[r²SCAN+rVV10] trigonal PbCd2SeTe2 (P3m1), constrained to the PbGe2SeTe2 lattice: density of states within about 0.2 eV of the Fermi level = 0.094 states/eV per atom